First-principles data

DFT (r2SCAN) run on Nb₂FePtSn₂ (space group I4̄2d, #122) finished: energy above the convex hull = 0.0 meV atom⁻¹, E_coh per atom = 5.33 eV atom⁻¹, calculated density = 9.87 g cm⁻³, SOC-corrected formation energy = -0.370 eV atom⁻¹
DFT (r2SCAN) run on Rb₃RuO₅ (space group P3₁21, #152) finished: energy above the convex hull = 0.0 meV atom⁻¹, E_coh per atom = 3.94 eV atom⁻¹, calculated density = 4.20 g cm⁻³
r2SCAN+rVV10 run on Li₃LaI₆ (space group C2, #5) finished: energy above the convex hull = 34 meV atom⁻¹, E_coh per atom = 3.28 eV atom⁻¹, calculated density = 4.45 g cm⁻³, SOC-corrected formation energy = -1.479 eV atom⁻¹
DFT (r2SCAN) run on Bi₂₄B₂O₃₉ (space group P1, #1) finished: energy above the convex hull = 35 meV atom⁻¹, E_coh per atom = 4.10 eV atom⁻¹, calculated density = 9.00 g cm⁻³, SOC-corrected formation energy = -1.206 eV atom⁻¹
r2SCAN+rVV10 run on C2H3CdCl2N3S (space group P21/c) finished: energy above the convex hull = 185 meV atom⁻¹, E_coh per atom = 4.02 eV atom⁻¹, calculated density = 2.76 g cm⁻³
r2SCAN+U run on Co2P2O7·2H2O (space group P21/c) finished: energy above the convex hull = 0.0 meV atom⁻¹, calculated density = 3.35 g cm⁻³
r2SCAN+rVV10 run on Ag₂OsCl₆ (space group R3̄, #148) finished: energy above the convex hull = 0.0 meV atom⁻¹, E_coh per atom = 3.22 eV atom⁻¹, calculated density = 5.17 g cm⁻³, SOC-corrected formation energy = -0.689 eV atom⁻¹
r2SCAN+U+rVV10 run on NiCo₃O₈ (space group R3̄m, #166) finished: energy above the convex hull = 189 meV atom⁻¹, calculated density = 5.10 g cm⁻³